DFT results

compound & symmetry & theory & result \\
\hline
Rb2Cu(H2P2O7)2·2H2O & P-1 & r²SCAN+U & energy above the hull (EAH) 3 meV atom⁻¹; mass density 2.74 g/cc \\
RbCeBr$_{5}$ (rubidium cerium bromide) & C2/c, no. 15 & r²SCAN+rVV10 & energy above the hull (EAH) 52 meV atom⁻¹; cohesive energy 3.61 eV atom⁻¹; mass density 4.16 g/cc \\